Simulation summary

- ordered PtSe0.5S1.5 in C2/m: r2SCAN+rVV10 shifted to the HSE06 gap calculated absorption threshold measured from the band-gap energy 0.39 eV, direct absorption edge (α = 10 μm⁻¹) 2.18 eV, η_max of an ideal 0.5 μm thick solar cell (direct transitions only) 19.2 %
- Na6PdF12 in P-1: r2SCAN shifted to the HSE06 gap calculated absorption threshold measured from the band-gap energy 0.01 eV, direct absorption edge (α = 10 μm⁻¹) 2.31 eV, absorption coefficient at 589 nm from direct transitions 0.00 per μm, η_max of an ideal 0.5 μm thick solar cell (direct transitions only) 17.6 %
- Ca2AuP in R3m: r2SCAN+rVV10 shifted to the HSE06 gap calculated absorption threshold measured from the band-gap energy 0.42 eV, direct absorption edge (α = 10 μm⁻¹) 1.28 eV, absorption coefficient at 589 nm from direct transitions 13 per μm, η_max of an ideal 0.5 μm thick solar cell (direct transitions only) 16.6 %
- Sr13Mn8O30 in P-1: r2SCAN+U shifted to the HSE06 gap calculated absorption threshold measured from the band-gap energy 0.10 eV, direct absorption edge (α = 10 μm⁻¹) 1.74 eV, absorption coefficient at 589 nm from direct transitions 11 per μm, η_max of an ideal 0.5 μm thick solar cell (direct transitions only) 29.0 %